DFT results

1. BeZn4STe4 in I-4, no. 82: MACE-MPA-0 (machine-learned potential) unit cell volume (Z = 2) 525.1 Å³, volume per atom 26.25 Å³
2. SiSe2 in Ibam: r2SCAN unit cell volume 367.0 Å³, number of atoms in the cell 12, volume per atom 30.58 Å³
3. Fe7Ni5P4 in P1: r2SCAN unit cell volume 177.9 Å³, number of formula units Z 1, volume per atom 11.12 Å³
4. Pt5InAl4 in P4/mmm, no. 123: LDA unit cell volume 147.6 Å³, number of formula units Z 1
5. Ti2HfC in P6_3/mmc, no. 194: PET-OMAD-S (machine-learned potential) unit cell volume 120.1 Å³, number of atoms in the cell 8
6. hexagonal K2GeF6 in P6_3mc, no. 186: r2SCAN unit cell volume 260.3 Å³, number of formula units Z 2
7. Hf2WTi2N5 in Imm2, no. 44: MACE-MPA-0 (machine-learned potential) unit cell volume (Z = 2) 213.4 Å³
8. Cs2SrI4 in I4/mmm, no. 139: r2SCAN+rVV10 unit cell volume (14 atoms) 760.5 Å³
9. Ag3CuS2 in I41/amd: PBE unit cell volume 924.5 Å³, number of formula units Z 8
10. Na4AgTeO6 in C2/m, no. 12: r2SCAN unit cell volume 296.9 Å³, number of formula units Z 2, volume per atom 12.37 Å³
11. Ti2FeCo2 in Immm, no. 71: EAM (force field) unit cell volume 141.7 Å³, number of atoms in the cell 10
12. Fe5Ti3O14 in Cm: r2SCAN+U unit cell volume (Z = 2) 499.8 Å³
13. ZrHfSnTe6 in P3m1: LDA unit cell volume 256.4 Å³, number of formula units Z 1
14. monoclinic CaC2-III: r2SCAN unit cell volume (Z = 4) 194.9 Å³, volume per atom 16.24 Å³
15. Ti2SnPtS8 in P2/m: rev-vdW-DF2 unit cell volume (12 atoms) 239.5 Å³, volume per atom 19.96 Å³
16. Zr2S in P-3m1: r2SCAN-L unit cell volume 60.99 Å³, number of formula units Z 1, volume per atom 20.33 Å³